1. Ba₅V₅O₁₄ [P3̄m1], zirconium at the vanadium position (Zr_{V}) (site 2 of 3), 1 in 5: LDA DOS near E_F (about ±0.4 eV) 0.363 states/eV per atom, spin polarisation near the Fermi level 52.56 %, total spin moment m_s of the cell 3.913 μB, largest local magnetic moment (spin contribution) 1.525 μB